Compound	Space group	Case	Functional	Remark	Result
Zn3RuMg	P2/m	-	r2SCAN meta-GGA	-	nearest-neighbour spacing d(Zn–Zn) 2.50 Å; shortest Ru–Zn bond length 2.66 Å; shortest Mg–Zn bond length 2.67 Å; shortest Mg–Ru bond length 2.68 Å
V2TiScO6	R3	-	r2SCAN+U	-	size of the Ti NMR quadrupolar coupling CQ 6.28 MHz; highest ν_NQR(Ti) 1.35 MHz
BaSb2F12	P-1	interstitial H, in the growth that favours it most	r2SCAN+rVV10 with HSE06 band edges	-	E_f(q = +1, EF = E_VBM) -3.90 eV; E_f(q = 0, EF = E_VBM) 1.38 eV; E_f(q = -1, EF = E_VBM) 6.77 eV
Ca2CoPd2Si	C2/m	(11-1) surface, no spin	DFT (PBEsol)	-	work function φ 3.36 eV
CrMo2W	P4/mmm	-	r2SCAN meta-GGA	-	average QTAIM charge of W -0.13 e; average QTAIM charge of Mo -0.05 e; average QTAIM charge of Cr 0.24 e
TcSr2LiH6	P-3m1	-	r2SCAN meta-GGA	-	size of the Sr NMR quadrupolar coupling CQ 69.7 MHz; highest ν_NQR(Sr) 11.6 MHz; electric field gradient (EFG) Vzz at technetium nuclei 0.46 ×10²¹ V/m²; ηQ(Tc) 0.00; size of the Tc NMR quadrupolar coupling CQ 1.45 MHz; highest ν_NQR(Tc) 0.241 MHz
ordered Mg3As1.5P0.5	P42/nmc	-	r2SCAN+rVV10	-	phonon thermal conductivity κph in the direction where it is highest, from the Boltzmann equation with r2SCAN at 300 K 3.65 W/m-K
SrSbF	P21/m	-	vdW-DF-cx	-	mass per unit volume 5.06 g cm⁻³; E_hull (compound itself excluded from the hull) 76 meV atom⁻¹; Fermi-level density of states 0.19 per eV per atom
Ni2Pt3Zn4	C2/m	-	r2SCAN meta-GGA	-	electric field gradient (EFG) Vzz at nickel nuclei 1.77 ×10²¹ V/m²; ηQ(Ni) 0.61; size of the Ni NMR quadrupolar coupling CQ 6.95 MHz; highest ν_NQR(Ni) 3.68 MHz
Ru5CrSi4	P4/mmm	-	r2SCAN meta-GGA	-	electric field gradient (EFG) Vzz at chromium nuclei 1.88 ×10²¹ V/m²; ηQ(Cr) 0.00; size of the Cr NMR quadrupolar coupling CQ 6.81 MHz; highest ν_NQR(Cr) 3.40 MHz
MgHgPb2As4	I-4	-0.5% biaxial strain in the (001) plane	r2SCAN meta-GGA	-	E_strain 0.285 meV atom⁻¹; average of the two in-plane principal stresses (tension taken as positive) -0.298 GPa
Co12Fe5La2	R-3m	-	r2SCAN meta-GGA	-	total magnetic moment per atom 1.73 μB/atom
4H-SiC	P63mc	C on Si's site next to interstitial O	HSE06 hybrid DFT	C_Si–O_i(+3) can rearrange into a lower defect; the host may rearrange around C_Si–O_i(+3); C_Si–O_i(+1) can rearrange into a lower defect; C_Si–O_i can rearrange into a lower defect	transition level (3+/+) above Ev 0.14 eV; transition level (3+/+) below Ec 3.00 eV
neodymium chromite (NdCrO3)	Pnma	temperature: 600 K	r2SCAN+U	-	median phonon MFP for thermal transport 44 nm; median velocity of the phonons responsible for heat conduction 3.4 km/s; median relaxation time τ of the heat carriers 11 ps
AlZn2La	Cmcm	-	r2SCAN meta-GGA	-	ρλ along the worst axis 34.9 ×10⁻¹⁶ Ω m²
Cu3K2RbSb2	R-3m	-	r2SCAN meta-GGA	-	incompressibility 22 GPa
RuIn2	P4/mmm	neutral Ru-on-In antisite, 24-atom cell, In-rich	r2SCAN meta-GGA	-	formation energy 2.67 eV
NiTeSe2	R-3m	-	r2SCAN meta-GGA	-	DOS at the Fermi level 0.52 per eV per atom
Fr2KAgF6	Fm-3m	neutral F interstitial, 30-atom cell	r2SCAN meta-GGA	-	maximum atomic displacement in the host lattice 0.339 Å
BiCoTi	F-43m	-	HSE06 hybrid DFT	-	theoretical smallest valence-to-conduction band separation at the same k-point 2.17 eV; theoretical energy gap including spin-orbit interaction 1.11 eV; theoretical SOC-corrected minimum direct gap 2.09 eV
Fd-3m Ge(110) on Pm-3m SrTiO3(100), fit 3	-	-	r2SCAN+rVV10	-	work of separation W_sep 0.753 J m-2; shortest nearest-neighbour distance across the interface 1.94 Å; dipole-induced potential shift at the interface 0.433 eV
CuCoFe2N	P4/mmm	-	r2SCAN meta-GGA	-	enthalpy of formation 0.01 eV per atom
chromium disulfide (CrS2)	P63/mmc	-	r2SCAN+rVV10	-	electron affinity of the monolayer 5.55 eV; vertical distance between the top and bottom atoms of a layer 2.91 Å; layer strain upon isolation from the bulk -0.2 %; bulk interlayer spacing 6.08 Å; shortest interlayer contact 3.64 Å
Cu3KCs2P2	R-3m	-	r2SCAN+rVV10 shifted to the HSE06 gap	-	refractive index perpendicular to the c axis at 589 nm 3.10; refractive index along the c axis at 589 nm 2.74